Hf₂Ni₂Au (P4/mbm) / PBEsol+DMFT / electronic specific heat coefficient C_el/T 5.995 mJ/(mol K²)
TiCoGe (P6̄2m), -3.6% uniaxial strain along [11-20] / PBEsol+DMFT / electronic specific heat coefficient C_el/T 7.791 mJ/(mol K²)